Calculated properties

formula, symmetry, case, functional, remark, result
Mg5Ag, Amm2, (013) surface, DFT (r2SCAN), -, γ_surf 0.75 J m-2
Zn3S2Se, P63mc, -, hybrid DFT (HSE06), -, calculated band gap Eg 2.85 eV
CaBe2Ge2-type ThCo2P2, -, -, DFT (r2SCAN), -, Th 6d PDOS per atom integrated over occupied states 3.0; Th 5f PDOS per atom integrated over occupied states 0.7; Th 5f-band center vs. EF (occupied states) -2.06 eV; Co 3d PDOS per atom integrated over occupied states 7.9; Co 3d-band center vs. EF (occupied states) -2.04 eV; P 3p PDOS per atom integrated over occupied states 3.5
ZnRhF5, "C2/c, monoclinic", Li_Zn defect, DD-RSH-CAM, further charges may be stable, (0/1-) defect level above the top of the valence band 2.46 eV; (0/1-) defect level below the bottom of the conduction band 4.18 eV
HfTaMo, Imma, -, DFT (r2SCAN), -, DOS at the Fermi level (SOC included) 0.98 per eV per atom
amorphous Ca0.6Er0.4O1.03N0.11 on 4H-SiC, -, -, r2SCAN with hybrid band edges, a learned potential made the glass; 4f levels left out, valence band offset Ev(4H-SiC) − Ev(Ca0.6Er0.4O1.03N0.11) 1.16 eV
Cs3AsS4, Pnma, "Ho on Cs's site, site 8d at 0.04 0.54 0.3, in the growth that favours it most", r2SCAN+rVV10 with HSE06 band edges, further charges may be stable, formation energy in the +2 charge state with the Fermi level at the valence band maximum -1.40 eV; formation energy in the +1 charge state with the Fermi level at the valence band maximum 0.34 eV; formation energy in the 0 charge state with the Fermi level at the valence band maximum 2.29 eV
Hf2Ru3Sb2, "R3m, rhombohedral", temp. 600 K, DFT (r2SCAN), -, upper cut-off frequency enclosing 50% of the integrated spectral thermal conductivity κ(ω) 72 1/cm; upper cut-off frequency enclosing 90% of the integrated spectral thermal conductivity κ(ω) 161 1/cm